Simulation summary

| Formula | Symmetry | Method | Result |
|---|---|---|---|
| Co$_4$Ga$_2$Zr$_3$ | C2/m, #12 | r²SCAN | energy above hull 147 meV/atom; cohesive energy 4.92 eV/atom; states at Fermi level 0.67 per eV per atom; unenhanced Sommerfeld coefficient 14.22 mJ/(mol K²); density 7.69 g/cm³ |
| AgCl$_6$CoMn | P$\bar{3}$1c, #163 | r²SCAN+U | energy above hull 26 meV/atom; states at Fermi level 0.31 per eV per atom; unenhanced Sommerfeld coefficient 6.66 mJ/(mol K²); density 3.66 g/cm³ |
| InIrRhZn | F$\bar{4}$3m, #216 | r²SCAN | energy above hull 35 meV/atom; cohesive energy 4.45 eV/atom; states at Fermi level 0.28 per eV per atom; unenhanced Sommerfeld coefficient 2.60 mJ/(mol K²); density 13.11 g/cm³; formation energy with spin-orbit coupling -0.333 eV/atom |
| InMg$_2$Rh | P4/mmm, #123 | r²SCAN | energy above hull 49 meV/atom; cohesive energy 3.19 eV/atom; states at Fermi level 0.31 per eV per atom; unenhanced Sommerfeld coefficient 2.96 mJ/(mol K²); density 6.03 g/cm³ |
| Pt$_2$Rh$_8$Sn | C2/m, #12 | r²SCAN | energy above hull 34 meV/atom; cohesive energy 5.39 eV/atom; states at Fermi level 1.26 per eV per atom; unenhanced Sommerfeld coefficient 32.6 mJ/(mol K²); density 13.88 g/cm³; formation energy with spin-orbit coupling -0.107 eV/atom |
| YRh2Sn4 | Pnma | r²SCAN | energy above hull 11 meV/atom; cohesive energy 4.63 eV/atom; states at Fermi level 0.28 per eV per atom; unenhanced Sommerfeld coefficient 4.55 mJ/(mol K²); density 8.72 g/cm³; formation energy with spin-orbit coupling -0.618 eV/atom |
| AuLa$_6$S$_5$ | C2/m, #12 | r²SCAN+rVV10 | energy above hull 29 meV/atom; cohesive energy 5.89 eV/atom; states at Fermi level 0.54 per eV per atom; unenhanced Sommerfeld coefficient 15.2 mJ/(mol K²); density 6.33 g/cm³; formation energy with spin-orbit coupling -2.180 eV/atom |
| Ga$_3$PtRu$_2$Sc$_3$ | P$\bar{6}$2m, #189 | r²SCAN | energy above hull 76 meV/atom; cohesive energy 5.07 eV/atom; states at Fermi level 0.60 per eV per atom; unenhanced Sommerfeld coefficient 12.69 mJ/(mol K²); density 8.11 g/cm³; formation energy with spin-orbit coupling -0.751 eV/atom |
| Al$_2$Co$_9$Y | P4/mbm, #127 | r²SCAN | energy above hull 49 meV/atom; cohesive energy 4.67 eV/atom; states at Fermi level 0.96 per eV per atom; unenhanced Sommerfeld coefficient 27.0 mJ/(mol K²); density 7.35 g/cm³ |
| Ca$_2$InIr$_5$Si$_2$ | P4/mbm, #127 | r²SCAN | energy above hull 86 meV/atom; cohesive energy 5.82 eV/atom; states at Fermi level 0.29 per eV per atom; unenhanced Sommerfeld coefficient 6.9 mJ/(mol K²); density 12.11 g/cm³; formation energy with spin-orbit coupling -0.641 eV/atom |
| CaIn$_2$Rh | Cmcm, #63 | r²SCAN | energy above hull 0.0 meV/atom; cohesive energy 3.71 eV/atom; states at Fermi level 0.46 per eV per atom; unenhanced Sommerfeld coefficient 4.36 mJ/(mol K²); density 6.97 g/cm³ |
| Sc11Ir4Ga9 | Cmmm | r²SCAN | energy above hull 37 meV/atom; cohesive energy 4.90 eV/atom; states at Fermi level 0.45 per eV per atom; unenhanced Sommerfeld coefficient 25.7 mJ/(mol K²); density 7.15 g/cm³; formation energy with spin-orbit coupling -0.794 eV/atom |
| Mg$_2$Pd$_3$Y$_2$ | C2/m, #12 | r²SCAN | energy above hull 51 meV/atom; cohesive energy 4.14 eV/atom; states at Fermi level 0.59 per eV per atom; unenhanced Sommerfeld coefficient 9.73 mJ/(mol K²); density 6.20 g/cm³ |
| BaInSn4 | F-43m | r²SCAN | energy above hull 143 meV/atom; cohesive energy 3.14 eV/atom; states at Fermi level 0.43 per eV per atom; unenhanced Sommerfeld coefficient 6.12 mJ/(mol K²); density 6.60 g/cm³; formation energy with spin-orbit coupling -0.222 eV/atom |
| Cr$_3$MnPd$_{12}$ | P4/mmm, #123 | r²SCAN | energy above hull 5 meV/atom; cohesive energy 4.14 eV/atom; states at Fermi level 1.26 per eV per atom; unenhanced Sommerfeld coefficient 47.5 mJ/(mol K²); density 10.43 g/cm³ |
| Pd$_4$PtY$_5$ | P4/mmm, #123 | r²SCAN | energy above hull 44 meV/atom; cohesive energy 5.24 eV/atom; states at Fermi level 0.54 per eV per atom; unenhanced Sommerfeld coefficient 12.8 mJ/(mol K²); density 8.29 g/cm³; formation energy with spin-orbit coupling -0.960 eV/atom |
| Au$_3$CaLa$_2$ | P4/mmm, #123 | r²SCAN | energy above hull 55 meV/atom; cohesive energy 4.20 eV/atom; states at Fermi level 0.69 per eV per atom; unenhanced Sommerfeld coefficient 9.78 mJ/(mol K²); density 9.71 g/cm³; formation energy with spin-orbit coupling -0.847 eV/atom |
| AgIn$_2$Zn$_2$ | C2/c, #15 | r²SCAN | energy above hull 76 meV/atom; cohesive energy 2.09 eV/atom; states at Fermi level 0.36 per eV per atom; unenhanced Sommerfeld coefficient 4.25 mJ/(mol K²); density 7.70 g/cm³ |
| Ce2Ni3ZnSi4 | P-4m2 | r²SCAN | energy above hull 0.0 meV/atom; cohesive energy 4.97 eV/atom; states at Fermi level 0.68 per eV per atom; unenhanced Sommerfeld coefficient 16.1 mJ/(mol K²); density 6.69 g/cm³ |
| Mg5AgAu3 | P63/mcm | r²SCAN | energy above hull 18 meV/atom; cohesive energy 2.89 eV/atom; states at Fermi level 0.26 per eV per atom; unenhanced Sommerfeld coefficient 5.49 mJ/(mol K²); density 8.32 g/cm³; formation energy with spin-orbit coupling -0.493 eV/atom |
| As$_2$RhZr$_6$ | P$\bar{6}$2m, #189 | r²SCAN | energy above hull 24 meV/atom; cohesive energy 5.93 eV/atom; states at Fermi level 0.75 per eV per atom; unenhanced Sommerfeld coefficient 15.93 mJ/(mol K²); density 7.40 g/cm³ |
| Ag$_2$Ba$_6$IrPd | R3, #146 | r²SCAN | energy above hull 74 meV/atom; cohesive energy 3.17 eV/atom; states at Fermi level 0.74 per eV per atom; unenhanced Sommerfeld coefficient 17.3 mJ/(mol K²); density 5.25 g/cm³; formation energy with spin-orbit coupling -0.232 eV/atom |
| CeCrOSe$_2$ | C2/m, #12 | r²SCAN | energy above hull 0.0 meV/atom; cohesive energy 5.19 eV/atom; states at Fermi level 0.45 per eV per atom; unenhanced Sommerfeld coefficient 5.25 mJ/(mol K²); density 6.49 g/cm³ |
| CoLa$_2$MgSn | P4/mmm, #123 | r²SCAN | energy above hull 134 meV/atom; cohesive energy 3.86 eV/atom; states at Fermi level 0.41 per eV per atom; unenhanced Sommerfeld coefficient 4.85 mJ/(mol K²); density 5.97 g/cm³; formation energy with spin-orbit coupling -0.354 eV/atom |
| AuC$_2$SV$_4$ | P$\bar{6}$m2, #187 | r²SCAN | energy above hull 87 meV/atom; cohesive energy 5.68 eV/atom; states at Fermi level 0.73 per eV per atom; unenhanced Sommerfeld coefficient 13.76 mJ/(mol K²); density 8.03 g/cm³; formation energy with spin-orbit coupling -0.648 eV/atom |
| NbPt$_{12}$Sn$_3$ | P4/mmm, #123 | r²SCAN | energy above hull 13 meV/atom; cohesive energy 5.74 eV/atom; states at Fermi level 0.29 per eV per atom; unenhanced Sommerfeld coefficient 10.9 mJ/(mol K²); density 17.9 g/cm³; formation energy with spin-orbit coupling -0.426 eV/atom |
| BaAu2Ge2 | I4/mmm | r²SCAN | energy above hull 47 meV/atom; cohesive energy 3.81 eV/atom; states at Fermi level 0.47 per eV per atom; unenhanced Sommerfeld coefficient 5.50 mJ/(mol K²); density 9.64 g/cm³; formation energy with spin-orbit coupling -0.503 eV/atom |
| InLa$_2$Ni$_4$Si$_3$ | P$\bar{4}$m2, #115 | r²SCAN | energy above hull 70 meV/atom; cohesive energy 4.94 eV/atom; states at Fermi level 0.67 per eV per atom; unenhanced Sommerfeld coefficient 15.7 mJ/(mol K²); density 6.91 g/cm³ |
| Al$_2$C$_2$La | P$\bar{3}$m1, #164 | r²SCAN | energy above hull 0.0 meV/atom; cohesive energy 5.62 eV/atom; states at Fermi level 0.22 per eV per atom; unenhanced Sommerfeld coefficient 2.60 mJ/(mol K²); density 5.14 g/cm³ |
| Ga$_3$PdRu$_2$Sc$_3$ | P$\bar{6}$2m, #189 | r²SCAN | energy above hull 58 meV/atom; cohesive energy 4.83 eV/atom; states at Fermi level 0.64 per eV per atom; unenhanced Sommerfeld coefficient 13.50 mJ/(mol K²); density 7.19 g/cm³ |
| Co$_2$In$_2$La$_7$ | Cmmm, #65 | r²SCAN | energy above hull 119 meV/atom; cohesive energy 3.99 eV/atom; states at Fermi level 1.01 per eV per atom; unenhanced Sommerfeld coefficient 26.2 mJ/(mol K²); density 6.37 g/cm³ |
| O$_{12}$ScSr$_4$Ti$_3$ | Im$\bar{3}$m, #229 | r²SCAN | energy above hull 31 meV/atom; cohesive energy 6.32 eV/atom; states at Fermi level 0.28 per eV per atom; unenhanced Sommerfeld coefficient 13.4 mJ/(mol K²); density 4.90 g/cm³ |